Computed values

MgS14Sn2Y6 [P3] was studied in r2SCAN, where its electron DOS effective mass equals 2.9 m_0, its effective DOS Nc (T = 300 K) equals 1.3e+20 cm⁻³, its energy separation to the next conduction band equals 0.21 eV, its hole mass equals 1.9 m_0, its density of states effective mass of holes equals 2.6 m_0 and its valence band effective density of states Nv at room temperature equals 1.1e+20 cm⁻³.

Within r2SCAN, Na3Pm2PrS6 [C2/m] is found to have an electron DOS effective mass of 1.3 m_0, an effective DOS Nc (T = 300 K) of 3.9e+19 cm⁻³, an energy separation to the next conduction band of 0.50 eV, a hole mass of 1.4 m_0, a density of states effective mass of holes of 4.4 m_0 and a valence band effective density of states Nv at room temperature of 2.3e+20 cm⁻³.

Within r2SCAN, Ga2MnS3Te [P1] is found to have an electron DOS effective mass of 1.6 m_0, an effective DOS Nc (T = 300 K) of 5.3e+19 cm⁻³, an energy distance to the next-lowest conduction band with the same spin orientation of 0.03 eV, a hole mass of 2.2 m_0, a density of states effective mass of holes of 4.4 m_0 and a valence band effective density of states Nv at room temperature of 2.3e+20 cm⁻³.

AgF6Zn2 [P4_2/mnm] was studied in r2SCAN, where its electron DOS effective mass equals 15 m_0, its effective DOS Nc (T = 300 K) equals 1.4e+21 cm⁻³, its energy distance to the next-lowest conduction band with the same spin orientation equals 0.00 eV, its hole mass equals 28 m_0, its density of states effective mass of holes equals 20 m_0 and its valence band effective density of states Nv at room temperature equals 2.2e+21 cm⁻³.